{"compound": "rhombohedral graphite (carbon)", "system": "substitutional selenium impurity (Se_C), 1 in 50", "method": "r²SCAN+rVV10", "remark": "doubtful: the k-mesh, or the interpolation on it, may be too coarse", "change in volume per atom [%]": 6.813}